First-principles data

Crystal, Symmetry, Case, Functional, Remark, Result
Pd(111)/Ti-terminated TiB2(0001) (aluminium diboride type) interface, -, -, r2SCAN+rVV10, this method failed its lab check, work of separation 5.78 J/m²; work of adhesion (at most twice the metal's surface energy) 3.78 J/m²; contact angle 0 degrees
Fe2Co4Zn2C, I4/mmm, -, r2SCAN, -, mean Bader basin volume (Fe) 10.7 Å³; mean Bader basin volume (Co) 11.5 Å³; mean Bader basin volume (Zn) 11.7 Å³; mean Bader basin volume (C) 8.5 Å³
Rb4BiF, Cmcm, -, r2SCAN shifted to the HSE06 gap + spin-orbit coupling, -, refractive index at long wavelengths 2.76; electronic permittivity 7.62; refractive index at 589 nm 2.27; birefringence at long wavelengths 0.051; birefringence at 589 nm 0.280; onset of direct absorption at 1 per μm 0.53 eV
yttrium fluorosulfide, R-3m, at 600 K, r2SCAN, -, median free path (heat carriers) 12 nm; median speed (heat carriers) 2.9 km/s; median lifetime (heat carriers) 3.5 ps
Ba3Cu2O5, Immm, -, r2SCAN, -, highest phonon frequency 529 cm-1; highest longitudinal phonon frequency at gamma 529 cm-1; mean phonon frequency 231 cm-1; Debye temperature of the mean phonon frequency 442 K; widest phonon gap 0 cm-1; zero point energy 42.9 meV/atom
MoSi2N4 on PtSe2, -, -, HSE06 with r2SCAN's spin-orbit shift, -, calculated lower sheet's gap 1.74 eV; calculated upper sheet's gap 2.40 eV
"TbN(100) (Fm-3m) covered by TiSi2(010) (Cmcm), coincidence cell 2", -, -, r2SCAN+rVV10, this method failed a lab check: work of separation, work of separation 1.61 J/m²
cesium iodate, Pmn21, -, r2SCAN shifted to the HSE06 gap, -, refractive index at 589 nm (along a) 1.95; refractive index at 589 nm (along b) 1.90; refractive index at 589 nm (along c) 1.83
TaMoN, P4/nmm, -, r2SCAN, -, rms displacement along one axis at 298 K (Ta) 0.048 Å; rms displacement along one axis at 298 K (Mo) 0.045 Å; rms displacement along one axis at 298 K (N) 0.058 Å
Ba2EuSb2, P-3m1, -, PBEsol, -, calculated band gap 0.0 eV
Sc7In, Fm-3m, -, PET-OMAD-S (machine-learned potential), -, lowest optical phonon at the zone centre (negative if imaginary) -30.97 cm⁻¹
LiBa2CuH6, Fm-3m, -, r2SCAN + spin-orbit coupling, -, r2SCAN gap with the coupling 1.22 eV